First-principles data

formula	space group	functional	remark	result
InGaPSb	Pmm2	r²SCAN	-	unit cell volume 108.8 Å³; number of formula units Z 1
ordered CsNa$_{1.5}$Li$_{0.5}$P	Pm, no. 6	CAM-B3LYP	-	cell volume V 243.0 Å³; number of atoms in the cell 8; volume per atom 30.38 Å³
AlFe$_{3}$Rh$_{12}$	P4/mmm, no. 123	r²SCAN	-	unit cell volume (16 atoms) 216.3 Å³
HfPtSi$_{4}$	Amm2, no. 38	GGA-PBEsol	-	volume of the unit cell 181.1 Å³; number of atoms in the cell 12; volume per atom 15.09 Å³
C$_{4}$Pb$_{3}$Zr$_{6}$	P-6m2, no. 187	r²SCAN	-	unit cell volume 233.2 Å³; number of atoms in the cell 13; volume per atom 17.94 Å³
PtCdSb3	I4mm	PBE+D3(BJ)	-	volume of the unit cell (10 atoms) 228.3 Å³
Ba$_{2}$O$_{6}$YZr	C2/m, no. 12	MACE-MPA-0 (machine-learned potential)	-	conventional cell volume 328.6 Å³; number of atoms in the cell 20; volume per atom 16.43 Å³
Al$_{4}$IrNi$_{2}$Ru	Pmm2, no. 25	AM05	-	unit cell volume 100.4 Å³; number of formula units Z 1
tetragonal Ba122	I4/mmm, no. 139	r²SCAN+rVV10	-	cell volume (10 atoms) 191.9 Å³
Cu2TiF6	P-31m	HSE	-	unit cell volume (Z = 1) 111.7 Å³
body-centered cubic vanadium	-	HSEsol	-	cell volume V 25.78 Å³; number of atoms in the cell 2; volume per atom 12.89 Å³
Al$_{2}$As$_{2}$InP	Cm, no. 8	HSE	-	volume of the conventional unit cell (Z = 2) 285.6 Å³; volume per atom 23.80 Å³
Au2SeCl2	P-1	GGA-PBEsol	-	unit cell volume (10 atoms) 236.0 Å³; volume per atom 23.60 Å³
BeIr$_{2}$Lu$_{2}$	Immm, no. 71	GGA-PBEsol	-	unit-cell volume (10 atoms) 173.9 Å³
HfO$_{4}$Sn	I4$_{1}$/a, no. 88	MACE-MPA-0+D3(BJ) (machine-learned potential)	-	volume of the unit cell 274.5 Å³; number of formula units Z 4
trigonal tellurium	P3$_{1}$21, no. 152	RPBE	it relaxed far from the starting structure	conventional cell volume 214.5 Å³; number of atoms in the cell 3; volume per atom 71.51 Å³